DFT results

BLYP predicts that LiMnAs [P4/nmm] has a total magnetic moment per formula unit of 0.00 μB.
r²SCAN predicts that CdCo$_{3}$O$_{4}$ [R$\bar{3}$c] has a total magnetic moment per formula unit of 0.00 μB.
r2SCAN+rVV10 gives Al$_{2}$MoSe$_{4}$ [P1] a total magnetic moment per formula unit of 0.00 μB.
r2SCAN+rVV10 predicts that Ca$_{2}$AgZn$_{3}$ [Cm] has a total magnetic moment per formula unit of 0.00 μB.
r²SCAN gives calcite calcium carbonate a total magnetic moment per formula unit of 0.00 μB.
SCAN predicts that Sr$_{4}$Ru$_{7}$Sb$_{8}$ [C2/m] has a total magnetic moment per formula unit of 0.00 μB.
r²SCAN gives In2Sb(PO4)3 [P63] a total magnetic moment per formula unit of 0.00 μB.
GGA-PBEsol predicts that Ti$_{2}$Nb$_{2}$CoAl$_{7}$ [Imm2] (remark: another spin order may be lower) has a total magnetic moment per formula unit of 0.63 μB.
r²SCAN gives Zr2TiZnN [P4/mmm] a total magnetic moment per formula unit of 0.9 μB.
r²SCAN gives Fe$_{9}$Co$_{17}$Al$_{6}$ [Fm$\bar{3}$m] a total magnetic moment per formula unit of 50.97 μB.
optB86b-vdW predicts that ruthenium dioxide (RuO$_{2}$) [Pa$\bar{3}$] has a total magnetic moment per formula unit of 0.00 μB.
GGA-PBEsol gives Ti$_{2}$TaNbO$_{8}$ [Pnc2] (remark: another spin order may be lower) a total magnetic moment per formula unit of 1.44 μB.
r2SCAN+U predicts that MnTi3O8 [P2/m] has a total magnetic moment per formula unit of 0.00 μB.
r²SCAN predicts that K$_{2}$Zn$_{2}$ZrS$_{5}$ [C2/m] has a total magnetic moment per formula unit of 0.00 μB.
HSE gives BaBON [R$\bar{3}$c] a total magnetic moment per formula unit of 0.00 μB.
r2SCANh gives RuZn$_{16}$Ge$_{8}$Si$_{7}$As$_{32}$ [P$\bar{4}$] a total magnetic moment per formula unit of 0.00 μB.
HSE predicts that Li2FeO3 [Fdd2] has a total magnetic moment per formula unit of 1.00 μB.
r2SCAN+U+rVV10 gives LiV$_{6}$OF$_{23}$ [Cm] a total magnetic moment per formula unit of 0.00 μB.
GGA-PBE gives LiCa [Pm-3m] a total magnetic moment per formula unit of 0.00 μB.
r2SCAN+rVV10 predicts that AlSi$_{3}$C$_{3}$N [R3m] has a total magnetic moment per formula unit of 0.00 μB.
r²SCAN gives intermetallic NdCo2Al [R-3m] (remark: 4f moments left out) a total magnetic moment per formula unit of 0.00 μB.
HSE gives LaAlH$_{6}$ [R$\bar{3}$m] a total magnetic moment per formula unit of 0.00 μB.
r²SCAN predicts that Ca$_{2}$MgPd$_{2}$ [Immm] has a total magnetic moment per formula unit of 0.00 μB.
r²SCAN predicts that Ti$_{18}$Al$_{5}$Sn$_{7}$N$_{9}$ [Cm] has a total magnetic moment per formula unit of 0.00 μB.